DFT results

Task: estimate the PBEsol result for the Rh-Ni-Ti compound RhNiTi2 in No. 123 (remark: without LO-TO splitting).
Answer: highest zone-center phonon 303 cm⁻¹